Computed values

## cubic NbRuSb(110)/trigonal B₂O₃(011̄1) interface
r²SCAN+rVV10 results
work of separation per unit area: 0.469 J/m2
shortest interatomic distance across the interface: 2.17 Å
interface dipole (ID): -0.466 eV

## Au(001)/ZrO₂(111) (baddeleyite structure)
r²SCAN+rVV10 results
remark: this method failed a lab check: a work of adhesion's change between two substrates
interface separation energy: 0.73 J/m2
metal–substrate work of adhesion Wa (not exceeding 2σ_metal): 0.73 J/m2
contact angle: 118 °

## cubic HfO₂(110)/orthorhombic MgGeN₂(010) interface
r²SCAN+rVV10 results
work of separation per unit area: 1.86 J/m2
shortest interatomic distance across the interface: 1.77 Å
interface dipole (ID): -1.10 eV

## monoclinic NbSb₂(201̄)/trigonal BaMg₂Sb₂(101̄1) interface
r²SCAN+rVV10 results
remark: this method failed a lab check: work of separation
work of separation per unit area: 0.64 J/m2

## hexagonal NiAs(101̄1)/rhombohedral SrNiF₆(112̄0) interface
r²SCAN+rVV10 results
remark: this method failed a lab check: work of separation
work of separation per unit area: 1.54 J/m2

## rhombohedral Ba₃As₂O₈(0001)/cubic ZrO₂(111) interface
r²SCAN+rVV10 results
work of separation per unit area: 0.33 J/m2
shortest interatomic distance across the interface: 2.92 Å
interface dipole (ID): -0.34 eV

## CuPd(110) on AlF3(10−10) (rhombohedral trifluoride structure)
r²SCAN+rVV10 results
remark: this method failed a lab check: a work of adhesion's change between two substrates
interface separation energy: 0.250 J/m2
metal–substrate work of adhesion Wa (not exceeding 2σ_metal): 0.246 J/m2
contact angle: 151 °

## Fm-3m RbCl(100) on F-43m InSb(100)
r²SCAN+rVV10 results
work of separation per unit area: 0.308 J/m2
shortest interatomic distance across the interface: 2.81 Å
interface dipole (ID): -1.08 eV

## delafossite PtCoO₂(0001)/cubic LaSn₃(100) interface
r²SCAN+rVV10 results
work of separation per unit area: 4.54 J/m2
shortest interatomic distance across the interface: 2.53 Å
contact potential difference (CPD): 0.709 eV

## tetragonal Ba₃In₂O₆(001)/cubic GeTe(100) interface
r²SCAN+rVV10 results
work of separation per unit area: 0.93 J/m2
shortest interatomic distance across the interface: 1.92 Å

## Fm-3m SrS(100) on F-43m NbRuSb(100)
r²SCAN+rVV10 results
work of separation per unit area: 1.40 J/m2
shortest interatomic distance across the interface: 2.64 Å
interface dipole (ID): -1.89 eV

## rhombohedral MgPSe₃(0001)/rhombohedral Al₄C₃(0001) interface
r²SCAN+rVV10 results
work of separation per unit area: 0.347 J/m2
shortest interatomic distance across the interface: 3.19 Å
interface dipole (ID): 0.0973 eV